Computed values

HoAl3Cl12 (P3112) / r2SCAN+rVV10 (remark: 4f levels left out) / E_hull 37 meV per atom / calculated density 2.37 g cm⁻³
nickel rhodium vanadium sulfide NiRhVS₄ (Imma) / r2SCAN / average Bader charge of Ni 0.66 e / average Bader charge of Rh 0.60 e / average Bader charge of V 1.54 e / average Bader charge of S -0.70 e
intermetallic Fe₄Co₂MnNi (Pmmm), 1 + 1 superlattice / PBEsol (remark: doubtful) / ΔHf 0.02 eV atom⁻¹
TiV6Ge (Pm-3) / r2SCAN / magnetic moment per atom 0.00 μ_B/atom
Re3Ir (Pm-3m) / r2SCAN+SOC / electronic DOS in a window of about ±0.2 eV centered on the Fermi energy 0.682 states/eV per atom
ScMg2 (P6/mmm) / r2SCAN / volume-specific absorption cross-section σ_abs/V of a small sphere in H₂O (400–700 nm) 32 μm²/μm³ / volume-specific absorption cross-section σ_abs/V of a small sphere in H₂O (700–1350 nm) 5.1 μm²/μm³
lanthanum cadmium cobalt oxide La₂CdCoO₆ (R-3) / r2SCAN+U / E_hull 46 meV per atom / calculated density 7.12 g cm⁻³
strontium neptunium oxide Sr₂NpO₅ (C2/c) / r2SCAN / DOS effective mass md* of the conduction band 11 mₑ / conduction-band effective DOS at 300 K 9e+20 cm⁻³ / separation between the lowest conduction band and the next one of the same spin 0.00 eV / effective hole mass for density of states calculations 40 mₑ / NV (300 K) 6.3e+21 cm⁻³ / splitting between the top valence band and the next same-spin band 0.00 eV